Computed values

We ran LDA on As3Ga3In2Sb2 (#44) and found that its volume of the conventional unit cell is 531.3 Å³, its number of formula units Z is 2 and its volume per atom is 26.56 Å³.

We ran PET-OMat (a learned potential that was trained on PBE), at its own relaxed structure and not DFT's on CsCl-type caesium iodide and found that its volume of the conventional unit cell is 102.0 Å³ and its number of formula units Z is 1.

When BeZnTe2 (beryllium zinc telluride) (#122) is calculated with PBEsol, the volume of the conventional unit cell (Z = 4) is 396.2 Å³.

We ran PBE on NiCu2Be (P4/mmm) and found that its volume of the conventional unit cell is 42.53 Å³ and its number of formula units Z is 1.

When K2LiTe (potassium lithium telluride) (#160) is calculated with r²SCAN+rVV10, the volume of the conventional unit cell (hexagonal axes, Z = 3) is 516.0 Å³.

We ran r²SCAN on ScCrS3 (scandium chromium sulfide) (#62) and found that its volume of the conventional unit cell (20 atoms) is 352.2 Å³.

When Ca3HgCl8 (calcium mercury chloride) (#166) is calculated with r²SCAN+rVV10, the volume of the conventional unit cell (hexagonal axes) is 967.3 Å³ and the number of atoms in the cell is 36.

We ran PBEsol on Li2MgCdBiSb (Pmm2) and found that its volume of the conventional unit cell is 149.8 Å³ and its number of formula units Z is 1.

We ran r²SCAN on ZrCuSiP (P4/nmm) and found that its volume of the conventional unit cell is 121.8 Å³, its number of formula units Z is 2 and its volume per atom is 15.22 Å³.

When Sr4Pt3AuAs4 (strontium platinum gold arsenide) (#194) is calculated with MACE-MPA-0 (machine-learned potential), the volume of the conventional unit cell (Z = 2) is 582.9 Å³ and the volume per atom is 24.29 Å³.

We ran SOGGA on BrCeCs2I5 (#8) and found that its volume of the conventional unit cell is 768.4 Å³ and its number of formula units Z is 2.

When TiRuO4 (titanium ruthenium oxide) (#65) is calculated with SevenNet-0 (machine-learned potential), the volume of the conventional unit cell is 130.2 Å³, the number of atoms in the cell is 12 and the volume per atom is 10.85 Å³.

We ran r²SCAN on LiCu3Ti4O12 (lithium copper titanium oxide) (#204) and found that its volume of the conventional unit cell (Z = 2) is 395.6 Å³ and its volume per atom is 9.890 Å³.

When Li2Na2SeTe (#160) is calculated with PBEsol, the volume of the conventional unit cell (hexagonal axes) is 444.8 Å³ and the number of atoms in the cell is 18.

We ran optB88-vdW on F3Li3MoSe3 (#146) and found that its volume of the conventional unit cell (hexagonal axes) is 513.7 Å³ and its number of formula units Z is 3.

When La5Ru2Au (I4/mcm) is calculated with r²SCAN, the volume of the conventional unit cell is 881.3 Å³, the number of formula units Z is 4 and the volume per atom is 27.54 Å³.

When FeAl3O6 (Pna21) is calculated with r²SCAN+U, the volume of the conventional unit cell (40 atoms) is 372.8 Å³ and the volume per atom is 9.320 Å³.

When NiAs-type CuSn is calculated with PET-MAD-S 1.6 (machine-learned potential), the volume of the conventional unit cell (4 atoms) is 74.74 Å³.

When AgBr3 (silver bromide) (#166) is calculated with PBEsol, the volume of the conventional unit cell (hexagonal axes, Z = 3) is 360.9 Å³.

When YSc2AlN4 (yttrium scandium aluminum nitride) (#8) is calculated with PET-MAD-S 1.6 (machine-learned potential), the volume of the conventional unit cell (32 atoms) is 365.9 Å³.

We ran PBEsol on Y5Ga3Ge (yttrium gallium germanide) (#8) and found that its volume of the conventional unit cell (18 atoms) is 426.3 Å³.

When YGa3N4 (yttrium gallium nitride) (#160) is calculated with LDA, the volume of the conventional unit cell (hexagonal axes, 24 atoms) is 303.2 Å³.

We ran PET-OMAD-S (machine-learned potential) on SrCaAgAs (strontium calcium silver arsenide) (#216) and found that its volume of the conventional unit cell is 400.3 Å³ and its number of atoms in the cell is 16.

When FeH(OH)F2·H2O (Cm) is calculated with r²SCAN+rVV10, the volume of the conventional unit cell (Z = 4) is 322.9 Å³.

We ran r²SCAN+D4 on Zn3SeTe2 (Cc) and found that its volume of the conventional unit cell (24 atoms) is 628.5 Å³.

We ran PBE+U on FeZn2As2O8 (P21/c) and found that its volume of the conventional unit cell (Z = 2) is 366.1 Å³.

We ran optB88-vdW on InGa2As3 (indium gallium arsenide) (#156) and found that its volume of the conventional unit cell is 156.8 Å³ and its number of atoms in the cell is 6.

When TaMoN2 (P-6) is calculated with PBE, the volume of the conventional unit cell is 135.7 Å³ and the number of atoms in the cell is 12.

We ran r²SCAN on FeMnN3Si (#5) and found that its volume of the conventional unit cell is 256.6 Å³ and its number of formula units Z is 4.

We ran r²SCAN+U on GaCrWO6 (gallium chromium tungsten oxide) (#65) and found that its volume of the conventional unit cell (36 atoms) is 373.7 Å³.

When AgBrHI (#6) is calculated with MS0, the volume of the conventional unit cell (Z = 1) is 125.6 Å³.

When TiRuSn intermetallic (#216) is calculated with PBE, the volume of the conventional unit cell (12 atoms) is 237.0 Å³.